Within DFT (PBEsol), copper at the palladium position (site 4 of 4) in Pd3Ta [P21/m] (1 in every 24 substituted) is found to have a substitutional energy of 0.8 eV. Au4In2SbAs [I4/mmm] was studied in HSE06 hybrid DFT, where its theoretical energy gap equals 0.0 eV. a-Zr76Cu24 was studied in r2SCAN meta-GGA (remark: a learned potential made the glass), where its harmonic phonon specific heat at 500 K equals 0.291 J g⁻¹ K⁻¹ and its harmonic phonon specific heat at 600 K equals 0.292 J g⁻¹ K⁻¹. AgTlI2 [I4/mcm] was studied in r2SCAN+rVV10, where its incompressibility equals 25 GPa. Zn2TlLiBr6 [C2/c] was studied in r2SCAN+rVV10, where its average Li Bader charge equals 0.90 e, its average Tl Bader charge equals 0.69 e, its average Zn Bader charge equals 1.05 e and its average Br Bader charge equals -0.61 e. Within r2SCAN+rVV10, P63/mmc NiAs(10-10) on Fm-3m PbS(110) is found to have a shortest interatomic distance across the interface of 2.30 Å and an interfacial dipole of 0.90 eV. Within r2SCAN+rVV10, GaSn2Bi [R3m] is found to have a modulus of elasticity in shear of 16.0 GPa, a Young's modulus (Y) of 43.6 GPa, a lateral contraction ratio ν of 0.36, a density ρ of 7.81 g/cc, a bulk modulus B of 51.3 GPa and a universal anisotropy index A^U of 1.2. Within r2SCAN meta-GGA, CdHg3Ca4 [R-3m] is found to have an imaginary part of the dielectric constant due to interband transitions at 3 eV of 5.2 and an imaginary part of the dielectric constant due to interband transitions at 5 eV of 4.4. Within r2SCAN meta-GGA, AlNiNb [I4mm] is found to have a plasma energy ħω_p of 4.34 eV, a root-mean-square Fermi velocity of 4.25 ×10⁵ m/s, an interconnect figure of merit ρλ of 12.6 ×10⁻¹⁶ Ω m², a lowest Drude plasma frequency of 4.03 eV, a largest principal plasma frequency of 4.48 eV and a ρλ product along the best axis of 11.6 ×10⁻¹⁶ Ω m². LuNaPoTe [P3m1] (periodic 3/3 multilayer) was studied in DFT (PBEsol), where its Debye temperature derived from elastic moduli equals 172.4 K. Within r2SCAN meta-GGA, Sr4Ni3C5 [C2/m] is found to have a bulk resistivity times mean free path along the axis where the product is largest of 191 ×10⁻¹⁶ Ω m². A sulfur vacancy in calcium indium sulfide (CaIn2S4) [Cccm] (Wyckoff position 8k (0.25, 0.25, 0.18), at the defect's most favourable chemical potential limit) was studied in r2SCAN with HSE06 band edges (remark: further charges may be stable), where its energy of defect formation with the Fermi level at the gap centre equals 1.44 eV.